{"formula": "CrRhAs", "sg": "P-62m", "xc": "r²SCAN", "electronic density of states at the Fermi level N(EF) [per eV per atom]": 0.35}
{"formula": "Ga4Cu3PdCa2", "sg": "P-4m2", "xc": "r²SCAN", "electronic density of states at the Fermi level N(EF) [per eV per atom]": 0.42}